{"compound": "BaSeBr", "space_group": "Immm, orthorhombic", "system": "uniaxial strain ∥ [010]: -4.5%", "method": "DFT-PBEsol", "cell volume per atom [Å³/atom]": 34.6}
{"compound": "V2Ru3", "space_group": "I4/mmm, tetragonal", "method": "DFT-PBEsol", "formation energy per atom [eV atom⁻¹]": -0.15}
{"compound": "KNiIO6", "space_group": "P312, trigonal", "method": "r2SCAN + spin-orbit coupling", "r²SCAN energy gap with spin-orbit interaction [eV]": 1.74}
{"compound": "BaFeSi4O10", "space_group": "P4/ncc, tetragonal", "method": "r2SCAN+U", "effective mass of conduction electrons within the a–b plane [m₀]": 0.52, "electron effective mass along [001] [m₀]": 0.61}
{"compound": "Co2Si", "space_group": "Pnma", "method": "DFT-r2SCAN", "exothermicity of reaction with solid S [eV per S atom]": 1.03, "relative mass increase Δm/m_0 for the first S uptake step [%]": 22.0}
{"compound": "TiMnCo4Ge2", "space_group": "I4_1/amd, tetragonal", "system": "(101) surface plane", "method": "DFT-r2SCAN", "surface energy [J/m²]": 2.39}
{"compound": "cubic Hf3N4", "space_group": "I-43d", "system": "at 300 K", "method": "DFT-r2SCAN", "median v_g of heat-carrying phonons [km/s]": 2.0}
{"compound": "YPd2Al4", "space_group": "Pnma, orthorhombic", "method": "DFT-r2SCAN", "ρλ product along the least favorable axis [×10⁻¹⁶ Ω m²]": 50.2}
{"compound": "C2H6N10", "space_group": "P-1, triclinic", "method": "DFT-HSE06", "calculated band gap [eV]": 5.70}
{"compound": "Ni3Au2Sn2", "space_group": "R-3m, rhombohedral", "method": "DFT-r2SCAN", "number of electrons in occupied 5p states per Sn atom": 3.0, "centre of gravity of the occupied Sn 5p states with respect to the Fermi energy [eV]": -4.21}
{"compound": "Sr2ZnP2", "space_group": "Cmc2_1, orthorhombic", "method": "r2SCAN+rVV10", "cell volume per atom [Å³/atom]": 25.0}
{"compound": "Cu4TiSe4", "space_group": "I-42m, tetragonal", "method": "DFT-r2SCAN", "remark": "signs depend on the cell's orientation", "lattice contribution to the linear electro-optic coefficient r63 [pm/V]": -0.70, "lattice contribution to the linear electro-optic coefficient r41 [pm/V]": -1.03}
{"compound": "Al4CO4", "space_group": "Cmc2_1, orthorhombic", "system": "substitutional Pb impurity at the Al site (site 3 of 3), with 3.12% lead", "method": "DFT-r2SCAN", "remark": "doubtful: the cell isn't fully relaxed", "calculated largest gap near E_F [eV]": 1.732, "calculated highest occupied to lowest unoccupied eigenvalue gap [eV]": 1.081}
{"compound": "TiNbGe", "space_group": "P-62m, hexagonal", "method": "DFT-r2SCAN", "number of electrons in occupied 4p states per Ge atom": 3.1, "centre of gravity of the occupied Ge 4p states with respect to the Fermi energy [eV]": -3.62}
{"compound": "LiHgNpO5", "space_group": "C2/c, monoclinic", "method": "r2SCAN shifted to the HSE06 gap", "RI (long-wavelength limit)": 2.14, "ion-clamped dielectric constant": 4.60, "index of refraction n for 589 nm light": 2.26, "long-wavelength Δn": 0.135, "Δn at 589 nm": 0.172, "direct absorption onset at α = 1 μm⁻¹ [eV]": 2.78}
{"compound": "Cu2CdSiTeS3", "space_group": "Cm, monoclinic", "method": "DFT-r2SCAN", "temperature derivative of the energy gap at 300 K [meV/K]": -0.42, "band gap ZPR [meV]": -87, "total bandgap shift (zero-point + thermal) at 300 K [meV]": -172, "temperature-induced bandgap shift from 0 K to 300 K [meV]": -85, "average electronic dielectric constant": 7.70}
{"compound": "tantalum titanium zirconium oxide glass (Ti/(Ta+Ti+Zr) = 0.33, Zr/(Ta+Ti+Zr) = 0.28)", "method": "r2SCAN+rVV10", "remark": "a learned potential made the glass; this method failed its lab check; its conductivities tend to be low", "k_AF (T = 100 K) [W m⁻¹ K⁻¹]": 0.414, "k_AF (T = 150 K) [W m⁻¹ K⁻¹]": 0.587, "k_AF (T = 200 K) [W m⁻¹ K⁻¹]": 0.716, "k_AF (T = 250 K) [W m⁻¹ K⁻¹]": 0.811, "k_AF (T = 400 K) [W m⁻¹ K⁻¹]": 0.970, "k_AF (T = 500 K) [W m⁻¹ K⁻¹]": 1.02}
{"compound": "KNaYScSe4", "space_group": "P2/m", "method": "PET-OMAD-S (machine-learned potential)", "remark": "without LO-TO splitting", "top zone-centre optical mode [cm^-1]": 245}
{"compound": "ordered AlAs0.5Sb0.5", "space_group": "I-42d, tetragonal", "system": "+2.4% biaxial strain parallel to (001), zero out-of-plane strain", "method": "DD-r2SCANH", "calculated minimum direct band gap [eV]": 1.846}
{"compound": "Y6C2PSe3", "space_group": "C2/m", "method": "DFT-r2SCAN", "mean Bader basin volume V_Bader of Y [Å3]": 14.9, "mean Bader basin volume V_Bader of C [Å3]": 22.4, "mean Bader basin volume V_Bader of P [Å3]": 28.9, "mean Bader basin volume V_Bader of Se [Å3]": 30.8}
{"compound": "IrRhP2S2", "space_group": "P2_1, monoclinic", "method": "DFT-HSE06", "mean Ir–neighbor distance (6 nearest neighbors) [Å]": 2.364, "mean Rh–neighbor distance (6 nearest neighbors) [Å]": 2.366}
{"compound": "Y2GaGe2", "space_group": "P4/mbm, tetragonal", "method": "DFT-r2SCAN", "bulk elastic modulus [GPa]": 74}
{"compound": "AgGeNbO5", "space_group": "C2/c", "method": "DFT-r2SCAN", "density-of-states mass of conduction electrons [m₀]": 1.3, "CB effective density of states at 300 K [per cm³]": 3.8e+19, "energy distance from the lowest conduction band to the next [eV]": 0.28, "effective mass of holes [m₀]": 5.3, "hole DOS effective mass [m₀]": 9.8, "effective density of states in the valence band at 300 K [per cm³]": 7.7e+20}
{"compound": "CaBi2O5", "space_group": "Cmcm, orthorhombic", "method": "r2SCAN + spin-orbit coupling", "remark": "The undoped crystal's own electrons and holes change the coefficient by 10 μV/K or more up to 10²¹ per cm³ at 300 K, up to 10²¹ at 600 K and up to 10²¹ at 900 K, and the second set's often at heavier doping and lower temperature too. Those values, of which some even have their sign reversed, hang on the overlap, and on giving electrons and holes the same relaxation time. r2SCAN can close a real gap. HSE06 gives these bands no gap", "Seebeck coefficient S_a of the undoped material at 600 K [μV/K]": -5, "Seebeck coefficient S_a of the undoped material at 900 K [μV/K]": -6, "undoped b-axis Seebeck coefficient at 300 K [μV/K]": 10, "undoped b-axis Seebeck coefficient at 600 K [μV/K]": 25, "undoped b-axis Seebeck coefficient at 900 K [μV/K]": 34}